Computed values

SbAsTeSe2 (R3m), n-type carriers
functional: HSE06 + spin-orbit coupling
peak τ-scaled power factor σS²/τ at 300 K under the constraint abs(S) ≥ 100 μV K⁻¹: 1.6 ×10¹⁰ W/(m K² s)
peak τ-scaled power factor σS²/τ at 600 K under the constraint abs(S) ≥ 100 μV K⁻¹: 14 ×10¹⁰ W/(m K² s)

Mo5Ru3Ni2 (Cm)
functional: BEEF-vdW
near-Fermi-level density of states (DOS, window half-width ≈ 0.2 eV): 0.965 states/eV per atom

SrSnOSe (Pnma)
functional: r2SCAN+rVV10
volume: 24.0 A^3/atom

HfPd5 (Cmmm)
functional: r2SCAN
N_5d(E_F) of Hf in states/(eV·Hf atom): 0.29
N_4d(E_F) of Pd in states/(eV·Pd atom): 0.19

MgBe2S3 (Cc), S vacancy (V_S), site 4a at 0.36 0.23 0.63, in the growth that favours it most
functional: r2SCAN with HSE06 band edges
remark: further charges may be stable
midgap formation energy: 1.90 eV

Ag5Se2F (Cm)
functional: r2SCAN
real part of the dielectric function at 633 nm: 8.0
optical dielectric constant (imaginary part, 633 nm): 8.6

Ba2Pd2Sn (C2/c)
functional: r2SCAN
calculated electronic band gap: 0.00 eV

La2RuAgC (P4/mmm)
functional: r2SCAN
bare Drude plasma energy: 4.27 eV
lowest unscreened intraband plasma energy over electric-field directions: 3.65 eV
lowest plasmon excitation energy: 7.91 eV
−ε′/ε″ (633 nm): 0.29
total solar absorptance of an opaque surface: 46 %
visible light transmission (VLT) through a 10 nm film: 33 %